{"compound": "BaTlInAs₂", "space_group": "C2/m, no. 12", "method": "r²SCAN+rVV10", "electric field gradient (EFG) Vzz at indium nuclei [×10²¹ V/m²]": -2.62, "In-site field-gradient asymmetry parameter": 0.92, "absolute value of the nuclear quadrupole coupling constant of indium [MHz]": 48.8, "max. NQR freq. (In) [MHz]": 7.55}
{"compound": "SrPd₄In₂Ga", "space_group": "R3̄m, no. 166", "method": "r²SCAN", "electric field gradient (EFG) Vzz at strontium nuclei [×10²¹ V/m²]": -3.03, "Sr-site field-gradient asymmetry parameter": 0.00, "absolute value of the nuclear quadrupole coupling constant of strontium [MHz]": 22.3, "max. NQR freq. (Sr) [MHz]": 3.72, "electric field gradient (EFG) Vzz at indium nuclei [×10²¹ V/m²]": 10.9, "In-site field-gradient asymmetry parameter": 0.00}
{"compound": "Y₂ScAlO₆", "space_group": "P2₁/c, no. 14", "method": "r²SCAN", "electric field gradient (EFG) Vzz at aluminum nuclei [×10²¹ V/m²]": 0.50, "Al-site field-gradient asymmetry parameter": 0.97, "absolute value of the nuclear quadrupole coupling constant of aluminum [MHz]": 1.78, "max. NQR freq. (Al) [MHz]": 0.472}
{"compound": "WNi₈Pt₃", "space_group": "Pm, no. 6", "method": "r²SCAN", "electric field gradient (EFG) Vzz at tungsten nuclei [×10²¹ V/m²]": 14.9}
{"compound": "Ca₂Cu₂As₃", "space_group": "Cmcm, no. 63", "method": "r²SCAN", "electric field gradient (EFG) Vzz at copper nuclei [×10²¹ V/m²]": -2.73, "Cu-site field-gradient asymmetry parameter": 0.77, "absolute value of the nuclear quadrupole coupling constant of copper [MHz]": 14.5, "max. NQR freq. (Cu) [MHz]": 7.94}
{"compound": "Cs3Tl3VI8", "space_group": "R-3m", "method": "r²SCAN+U+rVV10", "electric field gradient (EFG) Vzz at cesium nuclei [×10²¹ V/m²]": 5.63, "Cs-site field-gradient asymmetry parameter": 0.52, "absolute value of the nuclear quadrupole coupling constant of cesium [MHz]": 0.467, "max. NQR freq. (Cs) [MHz]": 0.097, "electric field gradient (EFG) Vzz at thallium nuclei [×10²¹ V/m²]": -6.85, "Tl-site field-gradient asymmetry parameter": 0.76}
{"compound": "Ba₄AlBi₈", "space_group": "Pmm2, no. 25", "method": "r²SCAN+rVV10", "electric field gradient (EFG) Vzz at aluminum nuclei [×10²¹ V/m²]": 0.77, "Al-site field-gradient asymmetry parameter": 0.74, "absolute value of the nuclear quadrupole coupling constant of aluminum [MHz]": 2.73, "max. NQR freq. (Al) [MHz]": 0.754}
{"compound": "Zr₈C₅N₃", "space_group": "R3̄m, no. 166", "method": "r²SCAN", "electric field gradient (EFG) Vzz at nitrogen nuclei [×10²¹ V/m²]": 0.36, "N-site field-gradient asymmetry parameter": 0.38, "absolute value of the nuclear quadrupole coupling constant of nitrogen [MHz]": 0.180, "max. NQR freq. (N) [MHz]": 0.152}
{"compound": "KNa2TlI4", "space_group": "P2/m", "method": "r²SCAN+rVV10", "electric field gradient (EFG) Vzz at potassium nuclei [×10²¹ V/m²]": -0.55, "K-site field-gradient asymmetry parameter": 0.04, "absolute value of the nuclear quadrupole coupling constant of potassium [MHz]": 0.807, "max. NQR freq. (K) [MHz]": 0.404, "electric field gradient (EFG) Vzz at thallium nuclei [×10²¹ V/m²]": -2.53, "Tl-site field-gradient asymmetry parameter": 0.14}
{"compound": "Ba₂Sr₃Bi₃", "space_group": "P6₃/mcm, no. 193", "method": "r²SCAN+rVV10", "electric field gradient (EFG) Vzz at barium nuclei [×10²¹ V/m²]": 5.76, "Ba-site field-gradient asymmetry parameter": 0.00, "absolute value of the nuclear quadrupole coupling constant of barium [MHz]": 32.9, "max. NQR freq. (Ba) [MHz]": 16.4, "electric field gradient (EFG) Vzz at strontium nuclei [×10²¹ V/m²]": -5.56, "Sr-site field-gradient asymmetry parameter": 0.45}
{"compound": "Ca3Pd2Ge4", "space_group": "C2/m", "method": "r²SCAN", "electric field gradient (EFG) Vzz at palladium nuclei [×10²¹ V/m²]": 5.98, "Pd-site field-gradient asymmetry parameter": 0.09, "absolute value of the nuclear quadrupole coupling constant of palladium [MHz]": 95.4, "max. NQR freq. (Pd) [MHz]": 28.6}
{"compound": "C₁₈H₈F₁₆I₂N₄", "space_group": "P1̄, no. 2", "method": "r²SCAN+rVV10", "electric field gradient (EFG) Vzz at iodine nuclei [×10²¹ V/m²]": 128, "I-site field-gradient asymmetry parameter": 0.01, "absolute value of the nuclear quadrupole coupling constant of iodine [MHz]": 2132, "max. NQR freq. (I) [MHz]": 640}